Simulation summary

Compound, Space group, Case, Method, Remark, Result
Sn2GeSTe2, "P3m1, #156", P = 8 GPa, PBEsol, -, min. optical phonon freq. at Γ (imag. as negative) 75.63 1/cm
Mg2Ni3Ge2, Pmma, -, r2SCAN, -, reflectance at 450 nm 44 %; reflectance at 550 nm 53 %; reflectance at 633 nm 58 %; reflectance at 650 nm 59 %
Zn5S2Se2Te, R3m, -, MACE-MPA-0 (machine-learned potential), -, polycrystalline shear modulus in the Voigt-Reuss-Hill approximation 24.46 GPa; polycrystalline Young's modulus (Hill) 63.95 GPa; elastic stiffness coefficient c11 88.67 GPa; elastic stiffness coefficient c12 41.03 GPa; elastic stiffness coefficient c13 32.05 GPa; elastic stiffness coefficient c33 110.4 GPa
NaLi4Cu3F12, "Im-3, #204", -, r2SCAN, -, reflectance at 450 nm 7 %; reflectance at 550 nm 10 %; reflectance at 633 nm 8 %; reflectance at 650 nm 8 %
Ca5In2O6, R-3m, -, r2SCAN, -, largest {hkl} Wulff area fraction 77 %; equilibrium morphology flatness 7.05; elongation ratio of the Wulff shape 1; formation energy at a particle size of 5 nm -2.597 eV atom⁻¹
ScIrIn, P-62m, 193Ir Mössbauer spectrum, r2SCAN, -, site-averaged isomer shift δIS (rel. to Ir metal) 0.32 mm/s
Y2AsSe, "I41/amd, #141", -, r2SCAN, -, volume-normalised absorption cross-section of a small spherical particle in water over 400–700 nm 8.0 μm²/μm³; volume-normalised absorption cross-section of a small spherical particle in water over 700–1350 nm 28 μm²/μm³
Li4Ce3USe8, "R-3m, #166", -, r2SCAN, -, magnetic polarization J 0.17 T
Ni2PtAl3, "Cmmm, #65", -, r2SCAN, -, min. optical phonon freq. at Γ (imag. as negative) 94.36 1/cm
PbSi4C5, "I-4, #82", -, PBEsol, -, elastic Debye temperature θD 766.5 K
C8H11N3O6S, "P-1, #2", -, r2SCAN+rVV10, -, number of 2p electrons per nitrogen atom in filled states 4.2; N 2p-band center vs. VBM (occupied states) -5.22 eV; number of 3p electrons per sulfur atom in filled states 1.5; S 3p-band center vs. VBM (occupied states) -6.80 eV
fischesserite (Ag3AuSe2), -, -, r2SCAN, -, Ag phonon band center 71 1/cm; Au phonon band center 72 1/cm; Se phonon band center 130 1/cm
Be2Ge2As3P, C2, -, AFQMC on the volume (with the RPA's size correction), -, auxiliary-field QMC bulk modulus B 84.8 GPa; AFQMC atomic volume 19.05 Å3/atom; relative change in cell volume on going from DFT to auxiliary-field QMC -0.6 %
B2 RhBe, -, -, r2SCAN, -, room-temperature resistivity 6.0 micro-ohm cm
ordered Mg0.5Zn0.5Rh2Al, "P4/mmm, #123", -, r2SCAN, -, average QTAIM atomic volume of Mg 4.7 Å^3; average QTAIM atomic volume of Rh 20.3 Å^3; average QTAIM atomic volume of Zn 10.3 Å^3; average QTAIM atomic volume of Al 5.8 Å^3
6R-tantalum disulphide, -, "Si(S) defect (site 3 of 4), substituted fraction x = 1/16", r2SCAN+D3(BJ)+SOC, doubtful: it includes the strain energy of another functional's geometry, energy of substitution 4.17 eV